Computed values

Compound & Space group & Theory & Remark & Result \\
\hline
trigonal GdPtSbO$_6$ & P312 & r²SCAN & - & volume of the unit cell 117.5 Å³; number of atoms in the cell 9; volume per atom 13.06 Å³ \\
tetragonal Ba$_2$AuCu & P4/mmm & LDA & - & volume of the unit cell (Z = 1) 113.4 Å³ \\
trigonal GaAl$_3$As$_2$Sb$_2$ & P3m1 & SevenNet-0 (machine-learned potential) & - & volume of the unit cell 214.9 Å³; number of formula units Z 1; volume per atom 26.86 Å³ \\
monoclinic Ir$_6$Ge & P2$_1$/m & r²SCAN & - & volume of the unit cell (Z = 10) 1030 Å³ \\
monoclinic FePdSb$_2$Te$_2$ & P2$_1$ & r²SCAN & - & volume of the unit cell 276.2 Å³; number of formula units Z 2; volume per atom 23.02 Å³ \\
orthorhombic HfCoB & Pnma & PBE & - & volume of the unit cell 143.4 Å³; number of formula units Z 4; volume per atom 11.95 Å³ \\
rhombohedral CaSrSeTe & R3m & PBEsol & - & volume of the unit cell (hexagonal axes) 366.1 Å³; number of formula units Z 3 \\
cubic Ho$_4$CoCd & F-43m & r²SCAN & - & volume of the unit cell (Z = 16) 2336 Å³; volume per atom 24.33 Å³ \\
trigonal Sc$_2$Ge & P-3m1 & r2SCAN+D3(BJ) & - & volume of the unit cell 74.82 Å³; number of atoms in the cell 3; volume per atom 24.94 Å³ \\
Hf4CN2 & Cmme & PBEsol & - & volume of the unit cell (Z = 4) 371.2 Å³; volume per atom 13.26 Å³ \\
C4H5EuN2O7S & P21/c & r2SCAN+rVV10 & - & volume of the unit cell 836.8 Å³; number of atoms in the cell 80 \\
hexagonal UPtGa & P-62m & LDA & - & volume of the unit cell (Z = 3) 164.7 Å³ \\
monoclinic RaBaFe$_2$O$_5$ & C2 & r2SCAN+rVV10 & - & volume of the unit cell 293.2 Å³; number of formula units Z 2 \\
β-Zn$_2$P$_2$O$_7$ & C2/m & CHGNet 0.3.0 (machine-learned potential) & - & volume of the unit cell 245.5 Å³; number of atoms in the cell 22 \\
orthorhombic ZnSiP$_2$ & Fdd2 & HSE06 & - & volume of the unit cell (32 atoms) 609.6 Å³; volume per atom 19.05 Å³ \\
Ge4SSeTe2 & R3m & HSE12s & - & volume of the unit cell (hexagonal axes) 592.5 Å³; number of formula units Z 3 \\
tetragonal Pd$_4$PtAg$_4$ & I4/mmm & EAM (force field) & - & volume of the unit cell 280.0 Å³; number of formula units Z 2; volume per atom 15.56 Å³ \\
Y3Rh2Ag & P4/mmm & HSE06 & - & volume of the unit cell 128.0 Å³; number of formula units Z 1; volume per atom 21.34 Å³ \\
orthorhombic ScIn$_2$AlN$_4$ & Cmmm & PET-OMAD-S (machine-learned potential) & - & volume of the unit cell 179.8 Å³; number of formula units Z 2 \\
tetragonal ordered Ba$_{0.5}$Sr$_{0.5}$Cu & P4/mmm & PET-MAD-S 1.6 (machine-learned potential) & - & volume of the unit cell (4 atoms) 112.1 Å³ \\
trigonal EuMg$_2$Bi$_2$ & P-3m1 & PBEsol & - & volume of the unit cell (5 atoms) 150.4 Å³ \\
fcc NbH$_2$ & - & r²SCAN & - & volume of the unit cell 94.00 Å³; number of atoms in the cell 12; volume per atom 7.833 Å³ \\
C8H18P2O4 & C2/m & r2SCAN+rVV10 & doubtful: the cell isn't fully relaxed & volume of the unit cell (Z = 2) 625.8 Å³ \\
monoclinic Sn$_3$SbSe$_6$ & P2$_1$/m & r2SCAN+rVV10 & - & volume of the unit cell (Z = 2) 542.0 Å³; volume per atom 27.10 Å³ \\
orthorhombic HfZr$_3$N$_4$O$_2$ & Amm2 & MACE-MPA-0 (machine-learned potential) & - & volume of the unit cell 360.7 Å³; number of atoms in the cell 20 \\
B1 YAs & - & PET-OMAD-S (machine-learned potential) & - & volume of the unit cell (8 atoms) 190.0 Å³ \\
rhombohedral V$_2$MoNiSi$_2$ & R3m & PET-OMat-S (machine-learned potential) & - & volume of the unit cell (hexagonal axes, 18 atoms) 253.4 Å³ \\
W3B & R-3c & r²SCAN & - & volume of the unit cell (hexagonal axes) 332.2 Å³; number of formula units Z 6 \\
cubic Ba$_2$ZrTiO$_6$ & Fm-3m & LDA & - & volume of the unit cell 527.4 Å³; number of atoms in the cell 40 \\
monoclinic Nb$_3$NiSi$_3$ & C2/m & r²SCAN & - & volume of the unit cell (Z = 4) 406.8 Å³ \\
monoclinic Be$_3$MgO$_4$ & Pm & PBEsol & - & volume of the unit cell 64.43 Å³; number of atoms in the cell 8 \\
monoclinic LaY$_3$Co$_2$In$_2$ & Cm & r²SCAN & - & volume of the unit cell 393.9 Å³; number of formula units Z 2; volume per atom 24.62 Å³ \\